CrGeSbO6 (P4_2nm); r2SCAN+U; distance to the next valence band of its spin 0.00 eV